Simulation summary

Q: What does r²SCAN+rVV10 with HSE06 band edges give for selenium-site bromine (Br_Se) in monoclinic dialuminum triselenide (No. 9) (4a site at (0.14, 0.42, 0.36))?
A: The zero-phonon line energy E_ZPL for capture of a hole by the defect with charge -1 is 2.12 eV, the reorganization energy for hole capture by the q = -1 defect is 0.79 eV, the mean phonon energy of the q → q + 1 hole-capture transition with q = -1 is 35 meV, the lower limit of the Huang-Rhys parameter for hole capture at q = -1 is 22.9, the classical barrier for nonradiative hole capture in charge state -1 is 0.55 eV and the peak photon energy emitted if hole capture by the -1 charge state is radiative is 1.32 eV.

Q: What does r²SCAN+U+rVV10 give for Ni2Te3O8 (C2/c)?
A: The calculated E_g (direct) is 3.46 eV.

Q: What does r²SCAN+D4 give for rhombohedral GeBi2Po2Te2 (No. 166)?
A: The calculated E_g (direct) is 0.56 eV.

Task: estimate the r2SCAN meta-GGA result for monoclinic Zr4Zn2O (No. 12).
Answer: ħω_p 3.6 eV, ⟨v_F²⟩^(1/2) 0.32 ×10⁶ m/s, logarithmic average phonon frequency ω_log 14 meV, λ-weighted rms phonon frequency √⟨ω²⟩ 18 meV, λ⟨ω²⟩ 280 meV² and λ-weighted median phonon energy 15 meV

Task: estimate the r2SCAN meta-GGA result for TiAgZn6 (Amm2).
Answer: closest Zn–Zn contact distance 2.60 angstrom, Ag–Zn nearest-neighbor distance 2.71 angstrom and Ti–Zn nearest-neighbor distance 2.72 angstrom

Q: What does HSE06 hybrid DFT give for cubic dimagnesium iron hexahydride (No. 225)?
A: The high-frequency dielectric constant ε_∞ is 4.56, the index of refraction (n) is 2.14, the Δn is 0.000, the reflectance in the transparent region below the gap is 0.131 and the electronic part of the polarisability (α_el) is 8.33 Å³ per formula unit.

Q: What does DFT (PBEsol) give for the (100) surface of BaCdBiF (P4/nmm) (4.6 Å film)?
A: The calculated smallest direct gap is 0.359 eV.

Q: What does r2SCAN meta-GGA give for Na5TaO5 (C2/c)?
A: The K_0 is 62 GPa.

Task: estimate the r²SCAN with HSE06 band edges result for a germanium antisite on the beryllium site (Ge_Be) in tetragonal Ag2BeGeS4 (No. 82) (remark: further charges may be stable).
Answer: free-to-bound emission linewidth at room temperature (electron capture in charge state +2) 0.45 eV

Task: estimate the HSE06 + SOC result for n-type conduction in monoclinic PtSnS4 (No. 10).
Answer: maximum S²σ/τ at room temperature 21 ×10¹⁰ W/(m K² s), maximum S²σ/τ at 600 K 55 ×10¹⁰ W/(m K² s) and maximum S²σ/τ at 900 K 79 ×10¹⁰ W/(m K² s)

Task: estimate the r2SCAN meta-GGA result for rhombohedral CaCu3S3 (0001) (No. 148).
Answer: γ_surf 0.35 J m-2

Q: What does r2SCAN meta-GGA give for orthorhombic LaEu3Si4 (No. 25)?
A: The plasma energy is 1.95 eV, the square root of the mean-square Fermi velocity is 2.57 ×10⁵ m/s, the ρ_0 × λ is 37.3 ×10⁻¹⁶ Ω m², the smallest intraband plasma frequency is 1.24 eV, the largest principal value of ω_p is 2.84 eV and the product of bulk resistivity and mean free path (ρ_0λ) along the optimal axis is 17.9 ×10⁻¹⁶ Ω m².

Task: estimate the r2SCAN meta-GGA result for Dy2TiO5 (Pnma).
Answer: per-atom electron population of the occupied Dy(5d) states 1.2, barycentre of the filled part of the Dy 5d band referenced to the valence band edge E_v -2.40 eV, per-atom electron population of the occupied Ti(3d) states 2.0, barycentre of the filled part of the Ti 3d band referenced to the valence band edge E_v -2.98 eV, per-atom electron population of the occupied O(2p) states 4.9 and barycentre of the filled part of the O 2p band referenced to the valence band edge E_v -1.89 eV

Q: What does r²SCAN+rVV10 give for orthorhombic Rb5GdO4 (No. 59)?
A: The m_h* (∥ a) is 2.6 m₀, the hole effective mass along [001] is 8.4 m₀ and the hole effective mass along the b axis is 9.8 m₀.

Task: estimate the r²SCAN+rVV10 result for monoclinic K3TeSeSCl (No. 6).
Answer: formation enthalpy -1.30 eV per atom

Q: What does r²SCAN+U give for triclinic CrSn2O5 (No. 2)?
A: The calculated band gap with SOC is 0.00 eV.